Computed values

- Pd3Eu in No. 221: PET-OMat-S (machine-learned potential) unit-cell volume (Z = 1) 73.73 Å³
- AgLaO3 in No. 221: SevenNet-l3i5 (machine-learned potential) unit cell volume (Z = 1) 69.29 Å³, volume per atom 13.86 Å³
- La2Ge2VN5 in No. 81: DFT-r2SCAN cell volume 336.0 Å³, number of atoms in the cell 20
- NaKRbAs in No. 186: r²SCAN0 conventional cell volume 271.1 Å³, number of formula units Z 2
- GaCu2CoSb2 in No. 24: r²SCAN+rVV10 unit cell volume 408.5 Å³, number of formula units Z 4, volume per atom 17.02 Å³
- Ni4Co4Mn4GeSi3 in No. 65: DFT-r2SCAN conventional cell volume 364.8 Å³, number of atoms in the cell 32
- Al2N in No. 166: r²SCAN+D3(BJ) volume of the unit cell (hexagonal axes, Z = 6) 193.1 Å³
- GeC in R-3m: PET-OMat-S (machine-learned potential) cell volume (hexagonal axes) 150.8 Å³, number of formula units Z 6
- CdZnBa2 in No. 225: HSE12+SOC cell volume (16 atoms) 596.6 Å³
- InAu5Sb in No. 123: optB86b-vdW unit-cell volume (7 atoms) 142.6 Å³
- ULaO4 in No. 166: DFT-r2SCAN volume of the conventional unit cell (hexagonal axes, 18 atoms) 252.2 Å³
- In5Th3 in No. 63: DFT-PBE cell volume (Z = 4) 895.0 Å³